{"compound": "Cs2GeVF6", "space_group": "Fm-3m", "method": "r2SCAN+U", "local magnetic moment on V [μ_B]": 2.30}